DFT results

DFT-HSE06 run on orthorhombic La₂TiO₅, antisite Ti on the La sublattice (Ti_La), 4c lattice site at (0.1, 0.25, 0.22) in reduced coordinates finished: (0/+) level relative to the valence band maximum = 3.47 eV, donor ionization energy (0/+) = 1.66 eV, acceptor ionization energy (-/0) = 4.90 eV
DD-RSH-CAM run on In3AlO6 (space group R-3), Mg on Al's site, site 3b at 0 0 0.5 (remark: further charges may be stable) finished: acceptor ionization energy (-/0) = 1.48 eV, (-/0) level's depth below the conduction band minimum = 3.06 eV
DFT-HSE06 run on InAl₇N₈ (space group Cm), antisite N on the In sublattice (N_In) finished: (+/2+) level relative to the valence band maximum = 1.28 eV, (+/2+) level's depth below the conduction band minimum = 3.27 eV, (0/+) level relative to the valence band maximum = 2.32 eV, donor ionization energy (0/+) = 2.22 eV
DFT-HSE06 run on SrCuAs (space group P6₃/mmc), Se-on-As substitution (Se_As) (remark: further charges may be stable) finished: (0/+) level relative to the valence band maximum = 0.51 eV, donor ionization energy (0/+) = 0.03 eV